compound  space group  functional  result
LaEuPd4Si4  P4/mmm  r2SCAN  per-atom electron population of the occupied La(5d) states 2.2; occupied La 5d band center relative to the Fermi level -2.60 eV; per-atom electron population of the occupied La(4f) states 0.2; occupied La 4f band center relative to the Fermi level -2.31 eV; per-atom electron population of the occupied Eu(5d) states 1.8; occupied Eu 5d band center relative to the Fermi level -3.21 eV
Sn3Ta12As  Pmmm  r2SCAN  absorption cross section per unit volume of a small sphere in water from 400 to 700 nm 11 μm²/μm³; absorption cross section per unit volume of a small sphere in water from 700 to 1350 nm 4.2 μm²/μm³